Calculated properties

Crystal; Space group; System; Method; Remark; Result
NaWS₄; P1; -; r²SCAN+rVV10; -; ΔE_f -0.77 eV/atom
Mn2TiV3(PO4)6; R3; -; DFT (r2SCAN); -; "P–O nearest-neighbor distance 1.51 Å; Ti–O nearest-neighbor distance 1.87 Å; V–O nearest-neighbor distance 1.90 Å; Mn–O nearest-neighbor distance 2.20 Å"
BaAgSeI; R-3m; -; r²SCAN with spin–orbit coupling; -; "spin splitting of the valence band 0.00 meV; valence-band spin-splitting coefficient α 0.00 eV Å; energy separation of the spin-split conduction bands 0.00 meV; conduction-band spin-splitting coefficient α 0.00 eV Å"
cubic scandium sesquioxide; Ia3̄; vacancy–fluorine defect pair (VO–FO); hybrid DFT (HSE06); shallow levels aren't counted; "highest stable charge state 3 e; lowest stable net charge -3 e"
NiRh4Al5; P4/mmm; -; DFT (r2SCAN); -; "mean Bader effective charge Q_B of Ni -1.69 e; mean Bader effective charge Q_B of Rh -2.12 e; mean Bader effective charge Q_B of Al 2.04 e"
Nb4AlSnC2; P-6m2; -; PET-OMAD-S (machine-learned potential); without LO-TO splitting; top zone-centre optical mode 630 cm-1
NaPuSn₂Br₈; P1̄; -; r²SCAN+rVV10; -; V/N 33.7 Å3/atom
Rb₄La₃NpSe₈; R3̄m; -; r²SCAN+rVV10; -; "spin splitting between the valence band edges 1.26 eV; opposite-spin conduction band edge above the CBM 0.14 eV"
Y₃MgSc₃Se₈; R3̄m; -; DFT (r2SCAN); -; "imaginary part of the dielectric constant due to interband transitions at 0.5 eV 6.9; imaginary part of the dielectric constant due to interband transitions at 0.75 eV 2.3; imaginary part of the dielectric constant due to interband transitions at 1 eV 2.9; imaginary part of the dielectric constant due to interband transitions at 1.25 eV 4.3; imaginary part of the dielectric constant due to interband transitions at 1.5 eV 2.9; imaginary part of the dielectric constant due to interband transitions at 2 eV 1.5"
Y₅ScN₆; C2/m; holes; HSE06 with spin–orbit coupling; -; "thermopower at 300 K for a doping level of 1e+18 cm⁻³ 490 μV/K; thermopower at 300 K for a doping level of 1e+19 cm⁻³ 297 μV/K; thermopower at 300 K for a doping level of 1e+20 cm⁻³ 138 μV/K; thermopower at 300 K for a doping level of 1e+21 cm⁻³ 41 μV/K"
Sr₂PtCu₃Ga₄; P4̄m2; -; DFT (r2SCAN); -; "shear modulus 27.9 GPa; Young's modulus E 74.3 GPa; Poisson's ratio σ 0.33; D_calc 7.35 g/cm3; bulk modulus under hydrostatic loading 73.3 GPa; universal anisotropy index A^U 1.1"
EuSnTeO₆; P312; -; DFT (r2SCAN); -; "vibrational free energy at 50 K 63 meV/atom; vibrational free energy at 100 K 61 meV/atom; vibrational free energy at 200 K 50 meV/atom; vibrational free energy at 298 K 32 meV/atom; vibrational free energy at 600 K -60 meV/atom; vibrational free energy at 1000 K -237 meV/atom"
Sr₅Te₄Se; I4/mmm; CB electrons; HSE06 with spin–orbit coupling; -; "thermopower at 300 K for a doping level of 1e+18 cm⁻³ -474 μV/K; thermopower at 300 K for a doping level of 1e+19 cm⁻³ -281 μV/K; thermopower at 300 K for a doping level of 1e+20 cm⁻³ -109 μV/K; thermopower at 300 K for a doping level of 1e+21 cm⁻³ -29 μV/K"
CaIr₂Zn₂B; P4/mmm; -; DFT (r2SCAN); -; "elastic tensor component C11 368 GPa; elastic tensor component C12 80.4 GPa; elastic tensor component C13 58.2 GPa; elastic tensor component C33 207 GPa; elastic tensor component C44 49.9 GPa; elastic tensor component C66 88.9 GPa"
MgZnO₂; I4̄2d; -; DFT (r2SCAN); -; "Froehlich coupling parameter of the electron polaron 1.10; polaron binding energy E_pol (electron) 86 meV; electron polaron effective mass 0.38 m_e; hole polaron coupling constant (Froehlich alpha) 3.52; E_b (hole polaron) 285 meV"
BaSr3Cu8(BO3)8; P222; -; r²SCAN+U; -; V/N 12.6 Å3/atom
Pd₃Te₈; R3̄; tin on the palladium site (SnPd), 1 out of 9; DFT (r2SCAN); -; "lattice constant a 9.600 Å; lattice parameter c 10.91 Å; average distance from the dopant site to its 6 nearest neighbors 3.021 Å; ΔV_atom/V_atom 3.056 %"
TiRuRhAl; F4̄3m; T = 600 K; DFT (r2SCAN); -; "lattice thermal conductivity (k_L) 16 W/(m·K); κ_lat without phonon-isotope scattering 18 W/(m·K); lattice thermal conductivity including grain-boundary scattering (100 nm grains) 12 W/(m·K); lattice component of thermal diffusivity 5.7 mm²/s; ρc_v 2.91 MJ/(m³ K); specific-heat-weighted anharmonic phonon linewidth in percent of frequency 0.66"
AuSn₂Sb; R3̄m; +2% biaxial strain parallel to (0001); DFT (PBEsol); -; lowest optical-branch frequency at the BZ center (negative for an imaginary mode) 69.83 cm-1
Sc₂MgGa₃; Fmmm; -; DFT (r2SCAN); -; "Sc 3d PDOS at E_F (states/eV/Sc atom) 0.89; Ga 4s PDOS at E_F (states/eV/Ga atom) 0.022; Ga 4p PDOS at E_F (states/eV/Ga atom) 0.22"
cesium bismuth double molybdate; P3̄; -; DFT (r2SCAN); -; "electron effective mass in the ab plane 2.4 m_e; electron effective mass along c 6.3 m_e"
SrHOI; P6₃mc; -; N12-SX; -; theoretical E_g (direct) 4.707 eV
Zr4InGeN2; P-6m2; (11-20) surface, 4.9 Å film; HISS; -; theoretical energy band gap 0.00 eV
Ba₆Sr₃Ca₂; C2/m; -; DFT (r2SCAN); -; "average Bader volume of Ba 55.8 Å^3; average Bader volume of Sr 64.4 Å^3; average Bader volume of Ca 65.6 Å^3"
LaY₄; I4/m; -; DFT (r2SCAN); -; "imaginary part of the dielectric constant due to interband transitions at 0.5 eV 74; imaginary part of the dielectric constant due to interband transitions at 0.75 eV 42; imaginary part of the dielectric constant due to interband transitions at 1 eV 34; imaginary part of the dielectric constant due to interband transitions at 1.25 eV 29; imaginary part of the dielectric constant due to interband transitions at 1.5 eV 22; imaginary part of the dielectric constant due to interband transitions at 2 eV 16"
NbW; P4/mmm; -; vdW-DF3-opt2; -; "D(E) averaged from about 0.4 eV below to about 0.4 eV above E_F 0.685 states/eV per atom; energy relative to the ordered Fd3̄m structure 17.42 meV/atom"
ZnInGa; P4/nmm; -; DFT (PBEsol); doubtful: the k-mesh, or the interpolation on it, may be too coarse; "lattice constant a 3.949 Å; lattice parameter c 7.387 Å"
Nb₄SnC₂N; P6̄m2; -; DFT (r2SCAN); -; "magnitude of C_Q(N) 0.248 MHz; highest ν_NQR(N) 0.186 MHz"
Pd₆Se; R3̄m; -; SCAN; -; D(E) averaged from about 0.2 eV below to about 0.2 eV above E_F 0.768 states/eV per atom
Ti3Re4Si; Pmmm; -; PET-OMat-S (machine-learned potential); -; lowest optical-branch frequency at the BZ center (negative for an imaginary mode) 79.14 cm-1
Fr₂NaFeF₆; Fm3̄m; -; r²SCAN+U; -; maximum spin moment within an atomic sphere 4.11 μ_B
triclinic cupric tungstate; -; -; GW (G₀W₀@r²SCAN); -; "QP renormalization factor Z_VBM 0.67; QP weight at the CBM 0.67"